## Y4Ga2O9 (P21/c, No. 14), V_Ga, Wyckoff position 4e at (0.09, 0.67, 0.39)
r2SCAN with HSE06 band edges results
remark: further charges may be stable
ZPL of the conduction-band-to-defect transition (initial charge state -2): 2.82 eV
reorganisation energy λ for electron capture by a centre of charge -2: 1.30 eV
mean phonon energy ħω for electron capture at q = -2: 54 meV
HR factor S, lower limit (e⁻ capture, charge state -2): 23.9
classical CC-diagram barrier to nonradiative electron trapping by a defect of charge -2: 0.44 eV
emission peak energy for radiative electron capture in charge state -2: 1.52 eV

## MoSeBr3 (P2/c, No. 13)
r2SCAN+U+rVV10 results
magnetization M: 0.00 μB/atom